| Crystal | Space group | System | Method | Remark | Result |
|---|---|---|---|---|---|
| α-Nb2C | No. 62 | antimony dissolved at low concentration | DFT (r2SCAN) | it replaces Nb; with a chemical potential of -0.29 eV for the replaced atom | heat of solution with respect to the pure elemental solute 2.90 eV |
| Rh | - | gold dissolved at low concentration | DFT (r2SCAN) | it replaces Rh | heat of solution with respect to the pure elemental solute 0.74 eV; heat of solution ΔH_sol at the solubility limit 0.74 eV; volume change ΔV 3.6 Å³ per solute atom; strongest solute–vacancy binding energy among neighboring sites 0.18 eV |
| pyrochlore Bi2Ir2O7 | - | silicon dissolved at low concentration | DFT (r2SCAN) | it replaces Bi; with a chemical potential of -1.61 eV for the replaced atom | heat of solution with respect to the pure elemental solute -6.22 eV |
| beta-Ca | - | aluminum dissolved at low concentration | DFT (r2SCAN) | it replaces Ca | heat of solution with respect to the pure elemental solute 0.02 eV; heat of solution ΔH_sol at the solubility limit 0.70 eV; volume change ΔV -43.3 Å³ per solute atom |
| eta2-CuAl | - | gallium dissolved at low concentration | DFT (r2SCAN) | it replaces Al; with a chemical potential of -0.26 eV for the replaced atom | heat of solution with respect to the pure elemental solute 0.01 eV |
| Mo3Al8 | C2/m | dilute Pd solute | DFT (r2SCAN) | it replaces Mo; with a chemical potential of -0.94 eV for the replaced atom | heat of solution with respect to the pure elemental solute -1.00 eV |
| cubic ScB12 | - | antimony dissolved at low concentration | DFT (r2SCAN) | it replaces Sc; with a chemical potential of -2.95 eV for the replaced atom | heat of solution with respect to the pure elemental solute 4.15 eV |
| Cu3Au-type Ni3Pt | - | silicon dissolved at low concentration | DFT (r2SCAN) | it replaces Ni; with a chemical potential of -0.05 eV for the replaced atom | heat of solution with respect to the pure elemental solute -1.42 eV |
| Hf5Te4 | No. 87 | aluminum dissolved at low concentration | DFT (r2SCAN) | it replaces Te; with a chemical potential of -1.36 eV for the replaced atom | heat of solution with respect to the pure elemental solute 0.78 eV |
| Sc6In2O | Fm-3m | dilute Nb solute | DFT (r2SCAN) | it replaces In; with a chemical potential of -1.53 eV for the replaced atom | heat of solution with respect to the pure elemental solute 0.47 eV |
| LaNi2Al3 | Cmcm | dilute Mn solute | DFT (r2SCAN) | it replaces Al; with a chemical potential of -0.96 eV for the replaced atom | heat of solution with respect to the pure elemental solute 0.04 eV |
| YPd5Al2 | I4/mmm | dilute Mn solute | DFT (r2SCAN) | it replaces Al; with a chemical potential of -1.57 eV for the replaced atom | heat of solution with respect to the pure elemental solute -0.37 eV |
| ScHf4N5 | No. 87 | palladium dissolved at low concentration | DFT (r2SCAN) | it replaces Hf; with a chemical potential of -2.08 eV for the replaced atom | heat of solution with respect to the pure elemental solute 1.79 eV |
| Mo2C | P-31m | dilute Co solute | DFT (r2SCAN) | it replaces Mo; with a chemical potential of -0.02 eV for the replaced atom | heat of solution with respect to the pure elemental solute 1.09 eV |
| Y5In2Bi2 | No. 64 | copper dissolved at low concentration | r²SCAN+rVV10 | it replaces In; with a chemical potential of -1.31 eV for the replaced atom | heat of solution with respect to the pure elemental solute 0.08 eV |
| ordered Sn0.75Ge0.25 | No. 115 | titanium dissolved at low concentration | DFT (r2SCAN) | it replaces Sn; with a chemical potential of 0.0 eV for the replaced atom | heat of solution with respect to the pure elemental solute 1.16 eV |